Calculated properties

With r²SCAN, we obtain for Ti2MoFe6 (space group R-3m, rhombohedral) a volume of the unit cell (hexagonal axes, 54 atoms) of 712.3 Å³ and a volume per atom of 13.19 Å³.
Calculations on YAu2 (space group I4/mmm, tetragonal) with r2SCAN+rVV10 yield a cell volume of 123.1 Å³ and a number of atoms in the cell of 6.
With GGA-PBEsol, we obtain for orthorhombic perovskite KNbO3 a volume of the conventional unit cell (Z = 2) of 128.2 Å³.
Calculations on MnIn2 (space group P4/mmm, tetragonal) with PET-OMat-S (machine-learned potential) yield a cell volume V of 60.49 Å³ and a number of atoms in the cell of 3.
With r²SCAN, we obtain for BaTm2O4 (space group Pnma, orthorhombic) a unit cell volume of 416.6 Å³ and a number of atoms in the cell of 28.
With r2SCAN+U, we obtain for CsNaNpCl6 (space group P-31c, trigonal) a volume of the unit cell (Z = 2) of 669.1 Å³.
With GGA-PBE, we obtain for Pb4Ge3Sn (space group R3m, rhombohedral) a volume of the unit cell (hexagonal axes) of 843.2 Å³ and a number of formula units Z of 3.
With rev-vdW-DF2, we obtain for Cu2HgSiSe4 (space group I-42m, tetragonal) a unit cell volume of 372.4 Å³ and a number of formula units Z of 2.
With r²SCAN, we obtain for Cs2PbF2Cl2 (space group I4/mmm) a cell volume of 417.7 Å³ and a number of formula units Z of 2.
With r²SCAN, we obtain for Zr6N6TeS2 (space group P-31m, trigonal) a unit cell volume of 231.0 Å³, a number of atoms in the cell of 15 and a volume per atom of 15.40 Å³.
Calculations on WSiC2 (space group P3m1) with GGA-PBE yield a conventional cell volume (8 atoms) of 93.84 Å³ and a volume per atom of 11.73 Å³.
With HSE, we obtain for Nb2Ir2GaSb (space group I-42d, tetragonal) a cell volume V (Z = 4) of 449.5 Å³.